Computed values

formula  symmetry  method  result
YAlO3  R-3c  PBEsol  conventional cell volume (hexagonal axes, 30 atoms) 304.1 Å³; volume per atom 10.14 Å³
orthorhombic Al2InN3  Cmc21  r2SCAN  conventional cell volume 284.8 Å³; number of formula units Z 4
rhombohedral Ga6O  R-3m  MACE-MPA-0 (machine-learned potential)  conventional cell volume (hexagonal axes, 42 atoms) 891.9 Å³
tetragonal tantalum arsenide (TaAs)  I41md  HISS  conventional cell volume (8 atoms) 136.0 Å³; volume per atom 17.00 Å³
orthorhombic nickel oxide (NiO)  Cmcm  HSE06  conventional cell volume (8 atoms) 73.76 Å³
CuCd4As3  P-6m2  SCAN  conventional cell volume 175.3 Å³; number of formula units Z 1
cubic yttrium oxide  -  revTPSS  conventional cell volume (Z = 16) 1200 Å³; volume per atom 15.00 Å³
C10H15NO2  P-1  r2SCAN+rVV10  conventional cell volume 462.6 Å³; number of formula units Z 2
hexagonal InMn8Tm3  P63/mmc  PBE  conventional cell volume (24 atoms) 400.3 Å³; volume per atom 16.68 Å³
orthorhombic rubidium superoxide (RbO2)  Immm  r2SCAN  conventional cell volume 117.7 Å³; number of formula units Z 2; volume per atom 19.62 Å³
Sc3NiCuSi  P21/m  r2SCAN  conventional cell volume 210.1 Å³; number of formula units Z 2; volume per atom 17.51 Å³
orthorhombic MnNi3Sc2  Cmmm  PET-OMat-S (machine-learned potential)  conventional cell volume (12 atoms) 174.5 Å³; volume per atom 14.54 Å³
orthorhombic Ba2Bi4Cd3  Cmce  r2SCAN+rVV10  conventional cell volume (36 atoms) 1133 Å³
trigonal MoNb3S7Se  P3m1  PBE+D3(BJ)  conventional cell volume (12 atoms) 223.2 Å³
orthorhombic CoTaTi  Fmmm  r2SCAN  conventional cell volume (24 atoms) 359.1 Å³
monoclinic barium gallate (BaGa2O4)  P21  vdW-DF2  conventional cell volume 478.4 Å³; number of formula units Z 4
cubic Ca2NbO6Sc  Fm-3m  LAK  conventional cell volume 532.7 Å³; number of atoms in the cell 40
orthorhombic CoFO3Sr2  Aea2  r2SCAN  conventional cell volume 381.1 Å³; number of formula units Z 4; volume per atom 13.61 Å³
triclinic Mo2O11Se2Sr  P-1  r2SCAN+rVV10  conventional cell volume 463.4 Å³; number of atoms in the cell 32
hexagonal Ag3InSn2  P6/mmm  PBEsol  conventional cell volume 138.1 Å³; number of formula units Z 1
triclinic AlGaIn2P2Sb2  P1  r2SCAN+SOC  conventional cell volume 216.1 Å³; number of formula units Z 1
hexagonal As3Mn3Na3O15Sm  P63/m  r2SCAN+U  conventional cell volume (Z = 2) 642.5 Å³; volume per atom 12.85 Å³
orthorhombic Al12TaW3  Immm  r2SCAN  conventional cell volume 482.2 Å³; number of atoms in the cell 32
monoclinic Se4SnTe  C2/m  rVV10  conventional cell volume 331.8 Å³; number of atoms in the cell 12
tetragonal Cd3Se2Te  I-4m2  SCAN  conventional cell volume (12 atoms) 364.8 Å³; volume per atom 30.40 Å³
orthorhombic BiIn2S4  Imma  r2SCAN+rVV10  conventional cell volume (28 atoms) 717.1 Å³
trigonal Ta2Te8VW  P3m1  r2SCAN+rVV10  conventional cell volume 322.3 Å³; number of atoms in the cell 12; volume per atom 26.86 Å³
trigonal barium zincate (BaZnO2)  P3121  r2SCAN0  conventional cell volume (12 atoms) 199.2 Å³
monoclinic Mg6S5Se  C2/m  r2SCAN+rVV10  conventional cell volume 428.4 Å³; number of atoms in the cell 24; volume per atom 17.85 Å³
monoclinic Al2N4ScY  P2/m  PBEsol  conventional cell volume (8 atoms) 84.33 Å³
hexagonal IrZn  P63/mmc  r2SCAN  conventional cell volume (8 atoms) 110.9 Å³; volume per atom 13.86 Å³
tetragonal AlGaMgTe4  I-4  r2SCAN+rVV10  conventional cell volume (Z = 2) 449.8 Å³